Computed values

| compound | space group | system | functional | remark | result |
|---|---|---|---|---|---|
| Cd3MgTe4 | P-4m2 | - | GGA-PBEsol | - | lowest optical phonon at the zone centre (negative if imaginary) 33.98 cm⁻¹; mean linear thermal expansion coefficient at 300 K 4.976 10⁻⁶/K; mean Grüneisen parameter at 300 K 0.507; heat capacity at constant pressure at 300 K 193.52 J/(mol K); entropy at 298.15 K 362.48 J/(mol K) |
| a-(In₂O₃)₀.₅₅(SiO₂)₀.₄₅ | - | - | r2SCAN+rVV10 | a learned potential made the glass | vibrational entropy at 300 K 2.42 k_B per atom; zero-point energy 74.2 meV/atom |
| tetragonal Ge₂LaNiZn | P4/nmm | - | r²SCAN | - | energy above hull 0.0 meV/atom; cohesive energy 4.26 eV/atom; states at Fermi level 0.36 per eV per atom; unenhanced Sommerfeld coefficient 4.25 mJ/(mol K²); density 7.45 g/cm³ |
| monoclinic GeSb₃Se₂Y₆ | C2/m | - | r2SCAN+rVV10 | - | energy above hull 15 meV/atom; cohesive energy 5.27 eV/atom; states at Fermi level 0.19 per eV per atom; unenhanced Sommerfeld coefficient 5.3 mJ/(mol K²); density 5.80 g/cm³; formation energy with spin-orbit coupling -1.610 eV/atom |
| monoclinic FO₃VZn | P2₁/m | - | r²SCAN | - | isochoric heat capacity (50 K) 18.6 J/(mol K); isochoric heat capacity (100 K) 50.4 J/(mol K); isochoric heat capacity (200 K) 93.0 J/(mol K); isochoric heat capacity (298 K) 114.6 J/(mol K); isochoric heat capacity (600 K) 138.0 J/(mol K); isochoric heat capacity (1000 K) 145.2 J/(mol K) |
| cubic Au₂MgY | Fm3̄m | - | DFT-LDA | - | lowest optical phonon at the zone centre (negative if imaginary) 61.75 cm⁻¹; mean linear thermal expansion coefficient at 300 K 14.01 10⁻⁶/K; mean Grüneisen parameter at 300 K 2.103; heat capacity at constant pressure at 300 K 100.28 J/(mol K); entropy at 298.15 K 179.88 J/(mol K) |
| a-(Al₂O₃)₀.₅₃₂(HfO₂)₀.₃₈₇(Y₂O₃)₀.₀₈₁ | - | - | r2SCAN+rVV10 | a learned potential made the glass | vibrational entropy at 300 K 1.92 k_B per atom; zero-point energy 81.8 meV/atom |
| tetragonal CuHfMgZr | P4mm | - | r²SCAN | - | energy above hull 14 meV/atom; cohesive energy 4.51 eV/atom; states at Fermi level 0.37 per eV per atom; unenhanced Sommerfeld coefficient 3.48 mJ/(mol K²); density 7.54 g/cm³; formation energy with spin-orbit coupling -0.100 eV/atom |
| tetragonal InPt₅Si | P4/mmm | - | r²SCAN | - | vibrational entropy (50 K) 37.8 J/(mol K); vibrational entropy (100 K) 107.1 J/(mol K); vibrational entropy (200 K) 205.1 J/(mol K); vibrational entropy (298 K) 269.5 J/(mol K); vibrational entropy (600 K) 388.5 J/(mol K); vibrational entropy (1000 K) 476.7 J/(mol K) |
| a-Sn₅Ge₅₀Sb₁₀Te₃₅ (at.%) | - | - | r2SCAN+rVV10 | a learned potential made the glass | vibrational entropy at 300 K 5.22 k_B per atom; zero-point energy 23.1 meV/atom |
| TiNbMoRh | P4mm | - | r²SCAN | - | energy above hull 53 meV/atom; cohesive energy 5.98 eV/atom; states at Fermi level 0.39 per eV per atom; unenhanced Sommerfeld coefficient 3.68 mJ/(mol K²); density 8.94 g/cm³ |
| tetragonal InIrRhTi | I4̄m2 | - | PBEsol+DMFT | - | electronic heat capacity coefficient γ 3.052 mJ/(mol K²) |
| paramontroseite O₂V | - | - | PBEsol+DMFT | - | electronic heat capacity coefficient γ 27.654 mJ/(mol K²) |
| triclinic CrF₆Pd | P1̄ | - | r2SCAN+U | - | vibrational entropy (50 K) 10.4 J/(mol K); vibrational entropy (100 K) 41.6 J/(mol K); vibrational entropy (200 K) 112.8 J/(mol K); vibrational entropy (298 K) 172.0 J/(mol K); vibrational entropy (600 K) 296.8 J/(mol K); vibrational entropy (1000 K) 395.2 J/(mol K) |
| orthorhombic AlBa₂Pd₂ | Fdd2 | - | r²SCAN | - | energy above hull 32 meV/atom; cohesive energy 3.78 eV/atom; states at Fermi level 0.64 per eV per atom; unenhanced Sommerfeld coefficient 7.55 mJ/(mol K²); density 6.25 g/cm³ |
| Cu5Sn4 with Sb on 6 of 12 Sn sites | - | - | r²SCAN | - | volume change on forming from the elements -8.20 %; heat of formation 0.0234 eV/atom; energy above competing phases 0.0464 eV/atom |
| monoclinic As₂CaSb₂Sr | Pm | - | r2SCAN+rVV10 | - | energy above hull 31 meV/atom; cohesive energy 3.49 eV/atom; states at Fermi level 0.27 per eV per atom; unenhanced Sommerfeld coefficient 3.78 mJ/(mol K²); density 5.31 g/cm³; formation energy with spin-orbit coupling -0.844 eV/atom |
| hexagonal IrMg₂Ni₃ | P6₃/mmc | - | r²SCAN | - | energy above hull 0.0 meV/atom; cohesive energy 4.35 eV/atom; states at Fermi level 0.47 per eV per atom; unenhanced Sommerfeld coefficient 6.60 mJ/(mol K²); density 8.52 g/cm³; formation energy with spin-orbit coupling -0.261 eV/atom |
| CoNiZnGe | F-43m | - | PBEsol+DMFT | - | electronic heat capacity coefficient γ 13.044 mJ/(mol K²) |
| cubic CMgTi₃ | Pm3̄m | - | PBEsol+DMFT | - | electronic heat capacity coefficient γ 8.610 mJ/(mol K²) |
| tetragonal Nb₂W | I4/mmm | - | PBEsol+DMFT | - | electronic heat capacity coefficient γ 7.650 mJ/(mol K²) |
| tetragonal Cu₂Ho₂In | P4/mbm | - | r²SCAN | - | isochoric heat capacity (50 K) 61.0 J/(mol K); isochoric heat capacity (100 K) 101.0 J/(mol K); isochoric heat capacity (200 K) 118.0 J/(mol K); isochoric heat capacity (298 K) 121.5 J/(mol K); isochoric heat capacity (600 K) 124.0 J/(mol K); isochoric heat capacity (1000 K) 124.5 J/(mol K) |
| Nd4Si3S12 | R3c | - | r²SCAN | - | vibrational entropy (50 K) 65 J/(mol K); vibrational entropy (100 K) 182 J/(mol K); vibrational entropy (200 K) 391 J/(mol K); vibrational entropy (298 K) 547 J/(mol K); vibrational entropy (600 K) 855 J/(mol K); vibrational entropy (1000 K) 1091 J/(mol K) |
| hexagonal AuNbS₂ | P6₃/mmc | - | r²SCAN | - | energy above hull 0.0 meV/atom; cohesive energy 4.90 eV/atom; states at Fermi level 0.04 per eV per atom; unenhanced Sommerfeld coefficient 0.40 mJ/(mol K²); density 7.82 g/cm³; formation energy with spin-orbit coupling -0.946 eV/atom |
| hexagonal PtSbSr | P6₃/mmc | - | r2SCAN+rVV10 | - | energy above hull 10 meV/atom; cohesive energy 4.68 eV/atom; states at Fermi level 0.53 per eV per atom; unenhanced Sommerfeld coefficient 3.75 mJ/(mol K²); density 8.41 g/cm³; formation energy with spin-orbit coupling -1.030 eV/atom |
| tetragonal IrNi | P4/nmm | - | r²SCAN | - | energy above hull 70 meV/atom; cohesive energy 5.84 eV/atom; states at Fermi level 1.13 per eV per atom; unenhanced Sommerfeld coefficient 5.34 mJ/(mol K²); density 16.61 g/cm³; formation energy with spin-orbit coupling 0.044 eV/atom |
| tetragonal ordered Zr₀.₈Ti₀.₂Fe | P4/mmm | - | r²SCAN | - | energy above hull 121 meV/atom; cohesive energy 5.12 eV/atom; states at Fermi level 0.87 per eV per atom; unenhanced Sommerfeld coefficient 4.10 mJ/(mol K²); density 7.13 g/cm³ |
| tetragonal Ge₂IrNi₂Pt | P4mm | - | PBEsol+DMFT | - | electronic heat capacity coefficient γ 8.040 mJ/(mol K²) |
| tetragonal Pt₂RhZn | I4/mmm | (100) surface plane, slab thickness = 7.7 Å | PBEsol+DMFT | - | electronic heat capacity coefficient γ 11.820 mJ/(mol K²) |
| CsCl-type HgHo | - | - | r²SCAN | 4f levels left out | energy above hull 0.0 meV/atom; states at Fermi level 0.65 per eV per atom; unenhanced Sommerfeld coefficient 3.08 mJ/(mol K²); density 12.26 g/cm³; formation energy with spin-orbit coupling -0.616 eV/atom |
| trigonal Al₂N₂NbW₃ | P3m1 | - | PBEsol+DMFT | - | electronic heat capacity coefficient γ 13.568 mJ/(mol K²) |
| tetragonal Al₄TaV₂ | I4/mmm | - | r²SCAN | - | cohesive energy 4.84 eV/atom; states at Fermi level 0.56 per eV per atom; unenhanced Sommerfeld coefficient 9.24 mJ/(mol K²); density 6.10 g/cm³; formation energy with spin-orbit coupling -0.311 eV/atom |